{"formula": "Co₉Ga₂Zn", "sg": "P4/mmm", "case": "under 8 GPa pressure", "xc": "PBEsol+DMFT", "Sommerfeld constant [mJ/(mol K²)]": 128.9}
{"formula": "GaNiTa", "sg": "P6̄2m", "case": "(101̄0) surface plane, 5.4 Å thin film", "xc": "PBEsol+DMFT", "Sommerfeld constant [mJ/(mol K²)]": 9.042}
{"formula": "C15 Co₂Hf", "sg": "Fd3̄m", "xc": "PBEsol+DMFT", "Sommerfeld constant [mJ/(mol K²)]": 16.680}
{"formula": "Ag₃Ti₅", "sg": "P4̄m2", "xc": "PBEsol+DMFT", "Sommerfeld constant [mJ/(mol K²)]": 47.032}
{"formula": "CaNiRuGe2", "sg": "I-4m2", "xc": "PBEsol+DMFT", "Sommerfeld constant [mJ/(mol K²)]": 4.720}
{"formula": "Ru₄Ti₅W", "sg": "P4/mmm", "xc": "PBEsol+DMFT", "Sommerfeld constant [mJ/(mol K²)]": 12.90}
{"formula": "RuCo6", "sg": "R-3", "xc": "PBEsol+DMFT", "Sommerfeld constant [mJ/(mol K²)]": 74.27}
{"formula": "Fe₂TiZr", "sg": "P4/mmm", "case": "(110) surface plane, 4.3 Å thin film", "xc": "PBEsol+DMFT", "Sommerfeld constant [mJ/(mol K²)]": 39.284}
{"formula": "HfMo₂Zr", "sg": "Fm3̄m", "case": "fixed HfTaMo₂ cell", "xc": "PBEsol+DMFT", "Sommerfeld constant [mJ/(mol K²)]": 18.848}
{"formula": "NiAs-type NbS", "xc": "PBEsol+DMFT", "Sommerfeld constant [mJ/(mol K²)]": 3.540}
{"formula": "Ir₈Ni", "sg": "I4/mmm", "xc": "PBEsol+DMFT", "Sommerfeld constant [mJ/(mol K²)]": 25.407}
{"formula": "HfSe₂Te₂Ti", "sg": "P3m1", "case": "(0001) biaxial strain, ε = -1%", "xc": "PBEsol+DMFT", "Sommerfeld constant [mJ/(mol K²)]": 5.070}
{"formula": "WMn2Pt", "sg": "P4/mmm", "case": "+0.8% uniaxial strain along [110]", "xc": "PBEsol+DMFT", "Sommerfeld constant [mJ/(mol K²)]": 28.432}
{"formula": "Au₂ScTi", "sg": "Pmm2", "case": "periodic 1/1 multilayer", "xc": "PBEsol+DMFT", "Sommerfeld constant [mJ/(mol K²)]": 12.684}
{"formula": "BaNiPdP4", "sg": "I-4m2", "xc": "PBEsol+DMFT", "Sommerfeld constant [mJ/(mol K²)]": 5.824}
{"formula": "FeGe₂", "sg": "I4/mcm", "xc": "PBEsol+DMFT", "Sommerfeld constant [mJ/(mol K²)]": 32.49}